## Cd₃HgTe₄ (space group I-42m, #121), interstitial Cd (Cdᵢ), in the growth that favours it most
r2SCAN+rVV10 with HSE06 band edges results
remark: further charges may be stable
formation energy in the +2 charge state with the Fermi level at the valence band maximum: 0.12 eV
formation energy in the +1 charge state with the Fermi level at the valence band maximum: 1.24 eV
formation energy in the 0 charge state with the Fermi level at the valence band maximum: 2.38 eV

## B₁₂SrY (space group P4/mmm, #123)
r²SCAN results
elastic constant C11: 468 GPa
elastic constant C12: 18.5 GPa
elastic constant C13: 16.9 GPa
elastic constant C33: 466 GPa
elastic constant C44: 62.1 GPa
elastic constant C66: 64.2 GPa

## SSb₆Se₃Te₅ (space group Cm, #8), two-dimensional structure, 2 layers
r2SCAN+D3(BJ) results
cleaving energy: 0.31 J/m²

## AuCs₅I₄ (space group I4/m, #87)
r2SCAN+rVV10 shifted to the HSE06 gap results
direct optical absorption onset E_onset at 1 μm⁻¹: 4.14 eV
calculated excess of the optical onset over the energy gap: 0.04 eV
direct optical absorption onset E_onset at 10 μm⁻¹: 4.14 eV
direct-transition absorption coefficient α(589 nm): 0.00 per μm
theoretical maximum power conversion efficiency of a 0.5 μm thick solar cell from direct absorption: 0.0 %

## Pb₅SnTe₆ (space group C2/m, #12), +1.5% biaxial strain in the (100) plane
GFN1-xTB (tight binding) results
lowest Γ-point phonon frequency excluding acoustic modes (imaginary reported as negative): 31.06 1/cm

## In₅Mg₂Zr (space group I4/mmm, #139)
r²SCAN results
E_f: -0.14 eV per atom

## CdCl₆Cs₂Sr (space group Fm-3m, #225), +1.6% biaxial strain in the (110) plane
r²SCAN results
lowest Γ-point phonon frequency excluding acoustic modes (imaginary reported as negative): -27.11 1/cm
average electronic part of the relative permittivity: 2.705
long-wavelength index of refraction (isotropic average): 1.645

## Ge₃Rh₄SnY₂ (space group P-4m2, #115)
r²SCAN results
avg. Bader vol. (Y): 15.6 Å3
avg. Bader vol. (Rh): 20.6 Å3
avg. Bader vol. (Sn): 18.7 Å3
avg. Bader vol. (Ge): 16.7 Å3

## C₁₄H₆CoKN₂O₈ (space group I4₁/a, #88)
r2SCAN+rVV10 shifted to the HSE06 gap results
n(E ⊥ c) at 589 nm: 1.80
refractive index for 589 nm light polarised parallel to the c-axis: 1.97

## Ni2Pt3Zn4 (space group C2/m)
r²SCAN results
N(E_F) with SOC: 0.42 per eV per atom
E_coh (SOC): 3.76 eV per atom

## KSbTeO6 (space group P312)
r²SCAN results
calculated E_g (direct): 3.68 eV
bandgap calculated with spin–orbit coupling (SOC): 3.51 eV

## As₂BaNi₃ (space group C2/m, #12)
r²SCAN results
shear modulus μ: 25 GPa
Young's modulus of elasticity: 68 GPa